Simulation summary

Q: What does r²SCAN give for tetragonal La5Ga2Sb (space group I4/mcm)?
A: The DOS at the Fermi level is 0.77 per eV per atom.

Q: What does r²SCAN give for LaPtCuGa2 (space group P4/nmm)?
A: The DOS at the Fermi level is 0.63 per eV per atom.

Task: estimate the r²SCAN result for orthorhombic Ni12B5As (space group Immm).
Answer: DOS at the Fermi level 0.52 per eV per atom

Task: estimate the r²SCAN result for monoclinic Ba2RhAg2 (space group C2/m).
Answer: DOS at the Fermi level 0.48 per eV per atom